First-principles data

We ran DFT-r2SCAN on RbLiCrO4 [P6_3, no. 173] and found that its elastic constant (C11) is 46.4 GPa, its elastic constant (C12) is 22.9 GPa, its elastic constant (C13) is 22.6 GPa, its elastic constant (C33) is 68.6 GPa and its elastic constant (C44) is 21.0 GPa.
When a vacancy on the F sublattice (V_F) in Rb2PdF6 [Fm-3m, no. 225] is calculated with DFT-HSE06, the transition level above valence band (+1/0) is 1.19 eV, the transition level below conduction band (+1/0) is 3.42 eV, the transition level above valence band (0/-1) is 4.47 eV and the transition level below conduction band (0/-1) is 0.13 eV.
When pyrochlore Dy2Ti2O7 is calculated with DFT-r2SCAN, the electron Frohlich coupling is 2.47, the electron polaron binding is 201 meV, the electron polaron mass is 1.7 m_e and the mean longitudinal polar phonon is 79 meV.
When Sc2NbRu5Si2 [P4/mbm] is calculated with DFT-r2SCAN, the electrons per atom (filled shells, Sc 3d) is 1.7, the band centre from the Fermi level (filled shells, Sc 3d) is -1.98 eV, the electrons per atom (filled shells, Nb 4d) is 4.0, the band centre from the Fermi level (filled shells, Nb 4d) is -2.76 eV, the electrons per atom (filled shells, Ru 4d) is 7.5 and the band centre from the Fermi level (filled shells, Ru 4d) is -2.46 eV.
When Ba2CuAuP2 [P-6m2] is calculated with r2SCAN+rVV10, the unscreened plasma energy of free electrons is 1.71 eV, the least unscreened plasma energy over polarisations is 0.97 eV, the lowest plasmon is 11.85 eV, the sunlight absorbed by an opaque piece is 64 %, the daylight through a 10 nm film is 32 % and the width of hyperbolic range is 0.00 eV.
When Ca3Cr2Si3O12 [Ia-3d] is calculated with optB88-vdW, the formation energy is -3.03 eV per atom. As measured, Ca3Cr2Si3O12 (Ia-3d) has a formation enthalpy of -6034.6 kJ/mol, or -3.1272 eV/atom (uvarovite, 298 K).
When Sr2YS3 [P-3m1] is calculated with SevenNet-0 (machine-learned potential), the formation energy is -2.06 eV per atom.
When Fr2NiCl4 [I4/mmm, no. 139] is calculated with r2SCAN+U+rVV10, the energy above hull is 41 meV/atom, the density is 5.06 g/cm³ and the formation energy with spin-orbit coupling is -1.723 eV/atom.
We ran DFT-HSE06 on Cu3NbS2Te2 [Cmm2, no. 35] (in the Cu3VS2Te2 lattice) and found that its calculated band gap is 1.65 eV.
We ran r2SCAN+rVV10 with HSE06 band edges on an interstitial H atom (H_i) in ordered BaSe0.5S0.5 [R-3m, no. 166] (under the most favorable growth conditions for the defect) and found that its formation energy with Fermi level in mid gap is 1.39 eV.
When Ti3Sn5S12 [Pm, no. 6] is calculated with r2SCAN+rVV10, the gap slope with pressure is -83.1 meV/GPa, the calculated gap slope with log volume is 2.73 eV, the calculated least direct gap slope with log volume is 2.77 eV and the hydrostatic bulk modulus is 32.8 GPa.
We ran DFT-r2SCAN on Sr2CaCu4O8 [Cmmm, no. 65] and found that its colour CIELAB (L*) is 60, its colour CIELAB (a*) is 7, its colour CIELAB (b*) is -4 and its colour CIELAB (C*) is 9.
We ran DFT-r2SCAN on La4AgIn3 [P4/mmm] and found that its interband ε2 (3 eV) is 9.5 and its interband ε2 (5 eV) is 6.5.
When Mg5InSn2 [Immm, no. 71] is calculated with DFT-r2SCAN, the width of hyperbolic range is 0.00 eV and the mean interband ε2 from 800 to 2500 nm is 54.
We ran r2SCAN+U on BaZnMn2F8 [P2/m, no. 10] and found that its distance to the next valence band of its spin is 0.42 eV.
We ran DFT-r2SCAN on a (111)-oriented surface of γ′-Ni3Al (terminated by Ni3Al over Ni3Al) and found that its moment within spheres of topmost atoms (Ni) is 0.46 μB.